Crystal	Space group	Theory	Result
δ-TaNO	-	r²SCAN	volume of the conventional unit cell (Z = 4) 157.8 Å³
NiNbO4	I41md	r²SCAN	cell volume V 254.4 Å³; number of formula units Z 4; volume per atom 10.60 Å³
SiGe₅P₈	Pm, no. 6	PBEsol	conventional cell volume 311.0 Å³; number of formula units Z 1
U3Rh2CuZn3	P-62m	r²SCAN	volume of the unit cell 167.7 Å³; number of atoms in the cell 9
RaIr₂As₂	I4/mmm, no. 139	r²SCAN	unit-cell volume 222.8 Å³; number of atoms in the cell 10
Hf₃Cu₂AgS₈	R-3m, no. 166	PET-OMat-S (machine-learned potential)	volume of the unit cell (hexagonal axes) 853.0 Å³; number of atoms in the cell 42
RbK₂TeF	P4/mmm, no. 123	HSE06	unit cell volume 156.4 Å³; number of atoms in the cell 5
Co₆GaGe	Fm-3m, no. 225	r²SCAN	unit cell volume (32 atoms) 371.8 Å³